We ran r2SCAN+U on MnO6SnSr2 [P4/mmm] and found that its net magnetic moment is 0.00 μB per formula unit.